DFT results

- As2Se3 (R-3m): HSE06 + SOC undoped Seebeck coefficient (a, 600 K) -288 μV/K, undoped Seebeck coefficient (a, 900 K) -193 μV/K, undoped Seebeck coefficient (c, 600 K) 355 μV/K, undoped Seebeck coefficient (c, 900 K) 198 μV/K
- BaMg4Ge3 (P4/mmm): HSE06 + SOC undoped Seebeck coefficient (a, 300 K) 43 μV/K, undoped Seebeck coefficient (a, 600 K) 44 μV/K, undoped Seebeck coefficient (a, 900 K) 37 μV/K, undoped Seebeck coefficient (c, 600 K) 19 μV/K, undoped Seebeck coefficient (c, 900 K) 15 μV/K